r2SCAN+U run on AlV₂O₄ in I4₁/amd, No. 141 finished: largest altermagnetic band splitting = 0.31 eV, average altermagnetic spin splitting = 0.068 eV
r2SCAN meta-GGA run on (011̄2)-oriented La₃ScO₆ surface in R3̄, No. 148, top layer O (out of LaO₂), then LaO (out of LaO₂) and La, from the bulk band edges finished: surface electron affinity = 1.04 eV